Computed values

1. Zr3Mn2Au (P4/mmm): r2SCAN meta-GGA density of states within about 0.4 eV of the Fermi level 0.697 states/eV per atom